crystal & symmetry & method & result \\
\hline
MoNi₆Zn & #123 & DFT-r2SCAN & cell volume V (8 atoms) 89.92 Å³ \\
TaPt₂Be & #123 & DFT-r2SCAN & unit cell volume 54.76 Å³; number of atoms in the cell 4; volume per atom 13.69 Å³ \\
PbCa₃O₄ & #221 & PBEsol+D3 & unit-cell volume (Z = 1) 116.7 Å³ \\
monoclinic BaBiO₃ & #12 & DFT-r2SCAN & volume of the unit cell (Z = 4) 331.4 Å³; volume per atom 16.57 Å³ \\